DFT results

Compound & Symmetry & Theory & Remark & Result \\
\hline
monoclinic Ag$_3$NiF$_7$ & C2/m & r2SCAN+U & has imaginary modes; may be too low, without LO-TO splitting & highest lattice vibrational frequency 507 1/cm \\
C8H4MnO4 & P2/c & r2SCAN+rVV10 & - & highest lattice vibrational frequency 3204 1/cm; DOS-weighted average phonon frequency ω$_{av}$ 938 1/cm; Debye temperature Θ$_D$ based on the mean phonon frequency ⟨ω⟩ 1800 K; maximum phonon gap 1514 1/cm; energy of zero-point lattice vibrations 174.5 meV per atom; specific heat at constant volume at 298 K 0.849 J g⁻¹ K⁻¹ \\
FrK4H5 & C2/m & r2SCAN+rVV10 & - & highest lattice vibrational frequency 829 1/cm; frequency of the uppermost LO branch as q → 0 821 1/cm; DOS-weighted average phonon frequency ω$_{av}$ 336 1/cm; Debye temperature Θ$_D$ based on the mean phonon frequency ⟨ω⟩ 645 K; maximum phonon gap 188 1/cm; energy of zero-point lattice vibrations 62.5 meV per atom \\
perovskite YTiO$_3$ & - & r2SCAN+U & - & highest lattice vibrational frequency 678 1/cm; frequency of the uppermost LO branch as q → 0 678 1/cm; DOS-weighted average phonon frequency ω$_{av}$ 339 1/cm; Debye temperature Θ$_D$ based on the mean phonon frequency ⟨ω⟩ 649 K; maximum phonon gap 54 1/cm; energy of zero-point lattice vibrations 63.0 meV per atom \\